Computed values

r2SCAN meta-GGA predicts that CaPtAl [Pnma] has a C<sub>44</sub> of 57.9 GPa, a C<sub>55</sub> of 35.9 GPa and a C<sub>66</sub> of 30.5 GPa.